Calculated properties

MnFe$_{2}$Co$_{2}$ in C2/m by PBEsol+DMFT => coefficient of the T-linear term in the electronic heat capacity 39.960 mJ/(mol K²)
Ti3VC2P2 in P-3m1 by PBEsol+DMFT => coefficient of the T-linear term in the electronic heat capacity 9.760 mJ/(mol K²)
FeCo$_{2}$Ni$_{2}$ in R3m by PBEsol+DMFT => coefficient of the T-linear term in the electronic heat capacity 71.90 mJ/(mol K²)
CoTeO in P4/nmm by PBEsol+DMFT => coefficient of the T-linear term in the electronic heat capacity 11.724 mJ/(mol K²)
Ru2CoPt4Cu in P4/mmm by PBEsol+DMFT => coefficient of the T-linear term in the electronic heat capacity 93.28 mJ/(mol K²)
Co2AlGa2 in P-3m1 by PBEsol+DMFT => coefficient of the T-linear term in the electronic heat capacity 15.440 mJ/(mol K²)
TiFe$_{4}$Ir in F-43m, +1.2% [001] uniaxial strain by PBEsol+DMFT => coefficient of the T-linear term in the electronic heat capacity 114.84 mJ/(mol K²)
Sc$_{3}$TaNb$_{2}$C$_{6}$ in C2/m, (010)-oriented surface, 4.8 Å thick film by PBEsol+DMFT => coefficient of the T-linear term in the electronic heat capacity 15.78 mJ/(mol K²)
HfTiAg$_{2}$ in P4mm by PBEsol+DMFT => coefficient of the T-linear term in the electronic heat capacity 6.068 mJ/(mol K²)
MgVN$_{2}$ in P6$_{3}$/mmc, same cell size and shape as MgMoN$_{2}$ by PBEsol+DMFT => coefficient of the T-linear term in the electronic heat capacity 14.936 mJ/(mol K²)
TiNi$_{2}$ in Fd-3m, -0.8% [001] uniaxial strain by PBEsol+DMFT => coefficient of the T-linear term in the electronic heat capacity 11.130 mJ/(mol K²)
MnCo in P-3m1 by PBEsol+DMFT => coefficient of the T-linear term in the electronic heat capacity 12.320 mJ/(mol K²)
ZrTaCo$_{4}$ in F-43m by PBEsol+DMFT => coefficient of the T-linear term in the electronic heat capacity 31.476 mJ/(mol K²)
CaCoC in P4/nmm by PBEsol+DMFT => coefficient of the T-linear term in the electronic heat capacity 3.888 mJ/(mol K²)
Y$_{3}$PdAg$_{2}$ in P4/mmm by PBEsol+DMFT => coefficient of the T-linear term in the electronic heat capacity 11.274 mJ/(mol K²)
Mn3Pt in P63/mmc by PBEsol+DMFT => coefficient of the T-linear term in the electronic heat capacity 7.092 mJ/(mol K²)